First-principles data

formula & symmetry & functional & remark & net magnetic moment [μB/formula unit] \\
\hline
rhombohedral Na$_3$AgO$_2$ & R-3c, no. 167 & r2SCAN+rVV10 & - & 0.00 \\
CoSi2Bi & Pmmn & r2SCAN+rVV10 & - & 0.00 \\
rhombohedral AgUSe$_3$ & R-3, no. 148 & r2SCAN+rVV10 & - & 0.00 \\
TiMoN2 & P-6m2 & DFT (r2SCAN) & the magnetic order is undecided & 0.3 \\